compound & symmetry & system & method & result \\
\hline
RbAgZrSeS2 & P21/m & at 300 K & r2SCAN+rVV10 & cubic forces at classical thermal displacements percent of harmonic 20; four phonon percent of heat carrying phonons scattering 11; tunnelling percent of conductivity 11 \\
ordered Ge$_{0.125}$Si$_{0.875}$ & P-43m & at a temperature of 300 K & r2SCAN & cubic forces at classical thermal displacements percent of harmonic 14; four phonon percent of heat carrying phonons scattering 5; tunnelling percent of conductivity 0.00 \\
Y$_{2}$GeO$_{5}$ & Pnma & at a temperature of 300 K & r2SCAN & cubic forces at classical thermal displacements percent of harmonic 14; four phonon percent of heat carrying phonons scattering 3; tunnelling percent of conductivity 6 \\
BaLaON & Pca2$_{1}$ & at a temperature of 600 K & r2SCAN & cubic forces at classical thermal displacements percent of harmonic 25; four phonon percent of heat carrying phonons scattering 15; tunnelling percent of conductivity 14 \\
NiV$_{2}$O$_{6}$ & P-1 & at a temperature of 300 K & r2SCAN+U & cubic forces at classical thermal displacements percent of harmonic 15; four phonon percent of heat carrying phonons scattering 5; tunnelling percent of conductivity 9 \\
RbLu(SO4)2 & P2/c & at 600 K & r2SCAN & cubic forces at classical thermal displacements percent of harmonic 17 \\
Mg$_{2}$FeRuO$_{6}$ & R3 & at a temperature of 600 K & r2SCAN+U & cubic forces at classical thermal displacements percent of harmonic 21; four phonon percent of heat carrying phonons scattering 8; tunnelling percent of conductivity 10 \\
delafossite CuCoO$_{2}$ & R-3m & at a temperature of 300 K & r2SCAN+U & cubic forces at classical thermal displacements percent of harmonic 13; four phonon percent of heat carrying phonons scattering 11; tunnelling percent of conductivity 0.00 \\
NbPtGa & F-43m & at a temperature of 300 K & r2SCAN & cubic forces at classical thermal displacements percent of harmonic 13; four phonon percent of heat carrying phonons scattering 5; tunnelling percent of conductivity 1 \\
Zn3Te2Se & Cc & at 300 K & r2SCAN+rVV10 & cubic forces at classical thermal displacements percent of harmonic 22; four phonon percent of heat carrying phonons scattering 15; tunnelling percent of conductivity 2 \\
ThNCl & P4/nmm & at a temperature of 300 K & r2SCAN & cubic forces at classical thermal displacements percent of harmonic 11; four phonon percent of heat carrying phonons scattering 10; tunnelling percent of conductivity 2 \\
EuPSe3 & P21/c & at 600 K & r2SCAN+rVV10 & cubic forces at classical thermal displacements percent of harmonic 27; four phonon percent of heat carrying phonons scattering 12; tunnelling percent of conductivity 24 \\
PtSnO4 & I41md & at 300 K & r2SCAN & cubic forces at classical thermal displacements percent of harmonic 13; four phonon percent of heat carrying phonons scattering 16; tunnelling percent of conductivity 2 \\
Sr$_{5}$Ga$_{6}$O$_{14}$ & P2$_{1}$/c & at a temperature of 600 K & r2SCAN & cubic forces at classical thermal displacements percent of harmonic 24; four phonon percent of heat carrying phonons scattering 21; tunnelling percent of conductivity 63 \\
BiI$_{2}$Br & C2/m & at a temperature of 300 K & r2SCAN+rVV10 & cubic forces at classical thermal displacements percent of harmonic 23; four phonon percent of heat carrying phonons scattering 15; tunnelling percent of conductivity 17 \\
MnRuO4 & I41md & at 300 K & r2SCAN+U & cubic forces at classical thermal displacements percent of harmonic 14; four phonon percent of heat carrying phonons scattering 3; tunnelling percent of conductivity 2 \\